Simulation summary

PET-OMAD-S (machine-learned potential) run on ordered Si0.75Ge0.25O2 (#71) finished: volume of the conventional unit cell (24 atoms) = 197.8 Å³
PET-OMat-S (machine-learned potential) run on Ni6Si7Ge (#6) finished: volume of the conventional unit cell = 185.5 Å³, number of formula units Z = 1
r²SCAN run on NaCl-type cesium hydride finished: volume of the conventional unit cell = 259.8 Å³, number of atoms in the cell = 8, volume per atom = 32.48 Å³
r2SCAN+rVV10 run on lead tin tungsten oxide (PbSnW2O8) (#5) finished: volume of the conventional unit cell (24 atoms) = 352.1 Å³
r²SCAN run on TlAsF4 (#5) finished: volume of the conventional unit cell (12 atoms) = 224.4 Å³, volume per atom = 18.70 Å³
r²SCAN run on calcium hafnium arsenide (Ca4HfAs4) (#12) finished: volume of the conventional unit cell (36 atoms) = 923.8 Å³
PET-MAD-S 1.6+D3(BJ) (machine-learned potential) run on CdSiCl6 (R-3) finished: volume of the conventional unit cell (hexagonal axes) = 518.4 Å³, number of formula units Z = 3
PET-OMAD-S (machine-learned potential) run on monoclinic Ga2S3 (Cc) finished: volume of the conventional unit cell (20 atoms) = 426.6 Å³
PET-OMAD-S (machine-learned potential) run on rhombohedral perovskite lanthanum aluminate finished: volume of the conventional unit cell (hexagonal axes) = 329.2 Å³, number of atoms in the cell = 30
r²SCAN run on thallium ytterbium zinc chloride (TlYbZnCl7) (#2) finished: volume of the conventional unit cell (Z = 4) = 1182 Å³, volume per atom = 29.55 Å³
r²SCAN run on Ni2SiP5 (#12) finished: volume of the conventional unit cell = 475.8 Å³, number of formula units Z = 4
CHGNet 0.3.0 (machine-learned potential) run on 4H-Ge (P63/mmc) finished: volume of the conventional unit cell = 191.0 Å³, number of atoms in the cell = 8